DFT results

With r²SCAN+rVV10, we obtain for HfNi₃ (Pmmn, no. 59) a unit cell volume (8 atoms) of 100.5 Å³.